PBEsol+DMFT at 600 K gives Fe2O(SO4)2 (space group C2/m, #12) a share of the density of states projected onto magnetic ions at the poorer edge of that gap of 43 %.